DFT results

1. L12 FePd3: r2SCAN heat capacity at constant pressure (T = 300 K) 100.0 J/(mol K), specific heat capacity at room temperature 0.266 J/g·K, electronic heat capacity 1.6 J/(mol K)
2. Pd2B [Pnnm]: r2SCAN heat capacity at constant pressure (T = 300 K) 65.1 J/(mol K), specific heat capacity at room temperature 0.291 J/g·K, electronic heat capacity 0.6 J/(mol K)
3. Zr5Te4 [I4/m]: r2SCAN heat capacity at constant pressure (T = 300 K) 222.3 J/(mol K), specific heat capacity at room temperature 0.230 J/g·K, electronic heat capacity 3.6 J/(mol K)
4. Heusler Co2FeGe [Fm-3m]: r2SCAN heat capacity at constant pressure (T = 300 K) 93.2 J/(mol K), specific heat capacity at room temperature 0.379 J/g·K, electronic heat capacity 0.4 J/(mol K)